P4₂/nmc ZrO₂(100) on a P2/c InTaO₄(110) substrate was studied in r²SCAN+rVV10 with HSE06 band edges, where its VBM of the film relative to the substrate equals 0.41 eV and its CBM of the film relative to the substrate equals 0.74 eV.